DFT results

Q: What does r²SCAN+rVV10 give for P63/mmc Ta4AlC3(0001) on C2/m Ni3Sn4(100)?
A: The work of interfacial separation is 3.37 J m⁻², the minimum interfacial distance is 2.42 Å and the CPD is 0.48 eV.

Q: What does HSE06, on the structure from r²SCAN+U, of the electrons alone, at long wavelengths give for V4Mn5O12 in C2/c, no. 15?
A: The n_max − n_min is 0.126 and the refr. index is 2.175.

Q: What does r²SCAN give for Al5C3N in P63mc, no. 186?
A: The vibrational free energy at 50 K is 90 meV per atom, the vibrational free energy at 100 K is 90 meV per atom, the vibrational free energy at 200 K is 86 meV per atom, the vibrational free energy at 298 K is 76 meV per atom, the vibrational free energy at 600 K is 16 meV per atom and the vibrational free energy at 1000 K is -116 meV per atom.

Task: estimate the PBEsol result for AgLa2Sr in P4mm, no. 99 (remark: doubtful).
Answer: ⟨v_F⟩ 2.474 10⁵ m/s

Q: What does r²SCAN give for Al3CuZr3Ge2 in P-62m, no. 189?
A: The plasma frequency is 1.28 eV, the rms band velocity at the Fermi level is 2.59 ×10⁵ m/s, the ρ_0 × λ is 85.0 ×10⁻¹⁶ Ω m², the ħω_p,min is 1.17 eV, the largest intraband plasma frequency is 1.33 eV and the ρλ product along the best axis is 78.7 ×10⁻¹⁶ Ω m².

Task: estimate the r²SCAN result for Ni9Fe2Mn in P4/mmm, no. 123.
Answer: local magnetic moment on Mn 3.58 μB and local magnetic moment on Fe 3.18 μB

Task: estimate the r²SCAN result for CaPt2Zn in R-3m.
Answer: R(450 nm) 57 %, R(550 nm) 52 %, R(633 nm) 51 % and R(650 nm) 53 %

Task: estimate the r²SCAN result for Pd13Y3B2 in P6/mmm, no. 191.
Answer: interband ε_2 at 0.5 eV 66, interband ε_2 at 0.75 eV 47, interband ε_2 at 1 eV 42, interband ε_2 at 1.25 eV 36, interband ε_2 at 1.5 eV 27 and interband ε_2 at 2 eV 18

Task: estimate the r²SCAN+rVV10 result for C6H16N6O6 in P21/c.
Answer: m*_DOS (electrons) 9.2 m0, effective conduction band density of states (300 K) 6.9e+20 cm⁻³, energy separation to the next conduction band 0.00 eV, effective hole mass 37 m0, density of states effective mass of holes 20 m0 and effective DOS N_v (T = 300 K) 2.3e+21 cm⁻³

Q: What does PET-OMat-S (machine-learned potential) give for Pb2AuNi in P-3m1, no. 164?
A: The heat of formation is 0.00 eV atom⁻¹.

Task: estimate the r²SCAN+D4 result for Mg10Si3O18H4 in Pnn2, no. 34.
Answer: isotropic shear modulus 102 GPa, Young's modulus of a randomly oriented polycrystal 250 GPa, orientation-averaged Poisson's ratio 0.230, C11 288 GPa, C12 70.8 GPa and C13 96.2 GPa
In the lab, Mg10Si3O18H4 (superhydrous B, Pnnm) shows a shear modulus of 96.99 GPa (Hill average of single-crystal elastic constants) and a Poisson's ratio of 0.24 (Hill average of single-crystal elastic constants).

Q: What does r²SCAN+U give for Ti4Ce3SrO12 in Pm, no. 6?
A: The heat of formation is -3.53 eV atom⁻¹.

Task: estimate the r²SCAN+rVV10 result for C7H6AgF3N2O2 in P-1, no. 2.
Answer: B/G ratio 2.73, longitudinal sound velocity 3.53 km s⁻¹, speed of sound (transverse waves) 1.75 km s⁻¹, mean sound velocity v_m 1.96 km s⁻¹, θ_D 270 K and minimum lattice thermal conductivity 0.83 W/m·K

Q: What does r²SCAN give for CoRhF6 in R-3 (remark: without LO-TO splitting)?
A: The highest-frequency Γ mode without LO–TO splitting is 542 1/cm.

Task: estimate the a dielectric-dependent hybrid with spin–orbit coupling result for β-Al0.5Ga1.5O3/β-AlIn0.25Ga0.75O3 on β-AlIn0.25Ga0.75O3(001).
Answer: conduction band offset ΔE_c (positive if lower in the first layer) 0.149 eV, computed E_g(first layer) 5.47 eV and computed E_g(second layer) 5.75 eV

Q: What does r²SCAN+rVV10 and r²SCAN give for 3R-tungsten disulphide in R3m, no. 160?
A: The mean LO phonon frequency ω_LO is 47 meV.

Q: What does PBEsol give for Sc5O2 in C2/m, no. 12?
A: The net magnetization is 0.00 μ_B/atom.

Q: What does r²SCAN+rVV10 with HSE06 band edges give for a substitutional lithium impurity at the cadmium site (Li_Cd) in CdMgTe2 in Pmc21, no. 26 (growth conditions most conducive to defect formation) (remark: further charges may be stable)?
A: The energy of defect formation with the Fermi level at the gap centre is 0.17 eV.

Task: estimate the r²SCAN result for Fe2SrAsP in I4mm, no. 107.
Answer: mean Fe spin moment together with the spin it induces in its surroundings 2.82 μB

Task: estimate the PBEsol result for FePd (iron palladium) in I41/amd, no. 141 (-0.5% isotropic strain within the (001) plane).
Answer: lowest Γ-point phonon frequency excluding acoustic modes (imaginary reported as negative) 163.7 1/cm

Q: What does r²SCAN give for MgLa2Ca in P4/mmm, no. 123?
A: The Ca-3d N(E_F) per eV per Ca atom is 0.54, the La-5d N(E_F) per eV per La atom is 1.23 and the La-4f N(E_F) per eV per La atom is 0.11.

Task: estimate the r²SCAN result for Ga8IrLa2 in P4/mmm, no. 123.
Answer: CIE L* 84, CIE a* -1, CIELAB b* 1 and chroma C* 1

Task: estimate the MS1 result for WP in I41md.
Answer: density of states within about 0.2 eV of the Fermi energy 0.516 states/eV per atom, ⟨v_F⟩ 4.972 10⁵ m/s and structural energy difference relative to the Pnma form 39.93 meV per atom

Task: estimate the optPBE-vdW result for the (0 1 0) Bi2BaO6 surface in Fddd, no. 70 (thickness t = 4.0 Å).
Answer: surface ionization energy 6.91 eV

Q: What does r²SCAN give for GaAuMg in P-62m, no. 189?
A: The DOS(E_F) (with SOC) is 0.26 per eV per atom.

Task: estimate the r²SCAN+rVV10 result for In2AcLaSe4 in P2/m, no. 10.
Answer: E(VB) − E(VB−1) 0.41 eV

Q: What does HSE06 give for Fr2PoCl6 in Fm-3m?
A: The computed energy band gap is 4.09 eV.

Q: What does PET-OMat-S (machine-learned potential) give for Al2MoTi3 in P-3m1, no. 164?
A: The lowest Γ-point phonon frequency excluding acoustic modes (imaginary reported as negative) is 112.7 1/cm.

Q: What does r²SCAN+U and HSE06 give for SrCuCoF6 in C2?
A: The second-order elastic constant C46 is -10.0 GPa.

Task: estimate the r²SCAN result for the (3 1 0) skutterudite cobalt triarsenide surface (without spin polarization) (remark: may be polar).
Answer: surface energy γ 1.36 J m⁻²

Task: estimate the HSE06 result for IrCa2LiO6 in P21/c, no. 14.
Answer: size of the largest magnetic moment inside any iridium atomic sphere 0.79 μB and size of the largest magnetic moment inside any oxygen atomic sphere 0.22 μB

Q: What does rVV10 give for COS in R3m (at 0.5 GPa)?
A: The cell volume per atom is 19.2 Å3/atom.